Y₂BiSbS₆ in Pm; PET-OMAD-S (machine-learned potential); volume of the unit cell (Z = 1) 227.8 Å³; volume per atom 22.78 Å³